First-principles data

compound & symmetry & experimental value & method & result \\
\hline
Zn$_2$Si$_2$AsP$_3$ & C2, #5 & - & HSE06 & calculated E$_g$ (direct) 1.90 eV \\
iron(II) oxide (FeO) & I4/mmm, #139 & - & r2SCAN+U+rVV10 & calculated E$_g$ (direct) 2.12 eV \\
Zn2PN3 & Cmc21 & - & PBEsol & calculated E$_g$ (direct) 3.35 eV \\
CsSb$_2$ & C2/m, #12 & - & HSE06 & calculated E$_g$ (direct) 0.62 eV; bandgap calculated with spin–orbit coupling (SOC) 0.32 eV; calculated E$_g$^dir (with SOC) 0.56 eV \\
Ga$_3$SeS$_2$ & C2/m, #12 & - & HSE06+D3 & calculated E$_g$ (direct) 2.46 eV; volumetric mass density 4.47 g/cm3; energy above the convex hull of competing phases 31 meV per atom \\
AlH$_2$P$_3$O$_{10}$ & P2$_1$/c, #14 & - & HSE06 & calculated E$_g$ (direct) 8.00 eV; bandgap calculated with spin–orbit coupling (SOC) 8.00 eV \\
monoclinic CaPtH3 & C2/c & - & r2SCAN & calculated E$_g$ (direct) 1.62 eV; bandgap calculated with spin–orbit coupling (SOC) 1.51 eV \\
tin diselenide (SnSe$_2$) & Fd$\bar{3}$m, #227 & SnSe2 (CdI2 type, P-3m1): smallest direct gap = 1.62 eV (single crystal, 300 K, forbidden direct transitions, optical absorption edge) & HSE06 & calculated E$_g$ (direct) 1.22 eV \\